Simulation summary

With r²SCAN with HSE06 band edges, we obtain for a Zr atom occupying a Sc lattice site in B-type Sc2O3 (C2/m) (4i Wyckoff site with reduced coordinates (0.14, 0, 0.49)) (remark: further charges may be stable) a no-phonon line energy for hole trapping by the defect in charge state 0 of 4.56 eV, a relaxation energy for hole capture in charge state 0 of 0.46 eV, an avg. phonon energy (h⁺ capture at q = 0) of 72 meV, a HR factor S, lower limit (h⁺ capture, charge state 0) of 6.5, a classical barrier for nonradiative hole capture in charge state 0 of 9.05 eV and a peak photon energy emitted if hole capture by the 0 charge state is radiative of 4.10 eV.

With r²SCAN with HSE06 band edges, we obtain for Si on Ga's site in Ba2GaNbO6 (Fm-3m) (remark: further charges may be stable) a no-phonon line energy for hole trapping by the defect in charge state 0 of 4.06 eV, a relaxation energy for hole capture in charge state 0 of 0.84 eV, an avg. phonon energy (h⁺ capture at q = 0) of 78 meV, a HR factor S, lower limit (h⁺ capture, charge state 0) of 10.8, a classical barrier for nonradiative hole capture in charge state 0 of 3.08 eV and a peak photon energy emitted if hole capture by the 0 charge state is radiative of 3.22 eV.